Simulation summary

Task: estimate the DFT-r2SCAN result for Sr2Au3As (#69).
Answer: energy above hull 36 meV/atom, cohesive energy 3.68 eV/atom, states at Fermi level 0.31 per eV per atom, unenhanced Sommerfeld coefficient 4.44 mJ/(mol K²), density 9.25 g/cm³ and formation energy with spin-orbit coupling -0.890 eV/atom

Task: estimate the DFT-r2SCAN result for Ba5Sn4 (C2/m).
Answer: energy above hull 27 meV/atom, cohesive energy 3.38 eV/atom, states at Fermi level 0.19 per eV per atom, unenhanced Sommerfeld coefficient 3.96 mJ/(mol K²), density 5.20 g/cm³ and formation energy with spin-orbit coupling -0.798 eV/atom

Q: What does DFT-r2SCAN give for Sr2AgIn4Ga3 (#115)?
A: The energy above hull is 34 meV/atom, the cohesive energy is 2.86 eV/atom, the states at Fermi level is 0.27 per eV per atom, the unenhanced Sommerfeld coefficient is 6.3 mJ/(mol K²) and the density is 6.36 g/cm³.

Task: estimate the DFT-r2SCAN result for Y10NiAl3 (P63/mmc).
Answer: energy above hull 4 meV/atom, cohesive energy 4.33 eV/atom, states at Fermi level 0.71 per eV per atom, unenhanced Sommerfeld coefficient 23.5 mJ/(mol K²) and density 4.44 g/cm³

Task: estimate the DFT-r2SCAN result for Hf2WZn (#123).
Answer: energy above hull 98 meV/atom, cohesive energy 5.64 eV/atom, states at Fermi level 0.73 per eV per atom, unenhanced Sommerfeld coefficient 6.84 mJ/(mol K²), density 13.76 g/cm³ and formation energy with spin-orbit coupling -0.094 eV/atom

Q: What does DFT-r2SCAN give for MnFe2PtN (#123)?
A: The energy above hull is 42 meV/atom, the cohesive energy is 4.95 eV/atom, the states at Fermi level is 0.53 per eV per atom, the unenhanced Sommerfeld coefficient is 6.20 mJ/(mol K²), the density is 10.57 g/cm³ and the formation energy with spin-orbit coupling is -0.334 eV/atom.

Q: What does DFT-r2SCAN give for Ir5Zn2AlB2 (#127)?
A: The energy above hull is 57 meV/atom, the cohesive energy is 5.86 eV/atom, the states at Fermi level is 0.24 per eV per atom, the unenhanced Sommerfeld coefficient is 5.6 mJ/(mol K²), the density is 15.04 g/cm³ and the formation energy with spin-orbit coupling is -0.387 eV/atom.

Q: What does DFT-r2SCAN give for AuSn4 (#88)?
A: The energy above hull is 135 meV/atom, the cohesive energy is 3.22 eV/atom, the states at Fermi level is 0.46 per eV per atom, the unenhanced Sommerfeld coefficient is 5.40 mJ/(mol K²), the density is 8.55 g/cm³ and the formation energy with spin-orbit coupling is 0.078 eV/atom.
In the lab, AuSn4 (Aea2) shows a density of 8.931 g/cm³ (297.8 K, specific gravity of alloy at this composition). In the lab, AuSn4 (phase not stated) shows a formation enthalpy of -9.25 kcal/mol (298.15 K).

Q: What does DFT-r2SCAN give for Zr2Co3Cu (#194)?
A: The energy above hull is 61 meV/atom, the cohesive energy is 5.10 eV/atom, the states at Fermi level is 1.01 per eV per atom, the unenhanced Sommerfeld coefficient is 14.22 mJ/(mol K²) and the density is 8.19 g/cm³.

Task: estimate the DFT-r2SCAN result for Sc3IrIn2 (#65).
Answer: energy above hull 52 meV/atom, cohesive energy 4.70 eV/atom, states at Fermi level 0.50 per eV per atom, unenhanced Sommerfeld coefficient 7.02 mJ/(mol K²), density 7.57 g/cm³ and formation energy with spin-orbit coupling -0.693 eV/atom

Task: estimate the DFT-r2SCAN result for Ba6PdAg (#148).
Answer: energy above hull 16 meV/atom, cohesive energy 2.63 eV/atom, states at Fermi level 0.85 per eV per atom, unenhanced Sommerfeld coefficient 16.00 mJ/(mol K²) and density 4.01 g/cm³

Task: estimate the DFT-r2SCAN result for Sc3Ni2PdSn3 (#189).
Answer: energy above hull 45 meV/atom, cohesive energy 4.61 eV/atom, states at Fermi level 0.34 per eV per atom, unenhanced Sommerfeld coefficient 7.11 mJ/(mol K²), density 7.20 g/cm³ and formation energy with spin-orbit coupling -0.690 eV/atom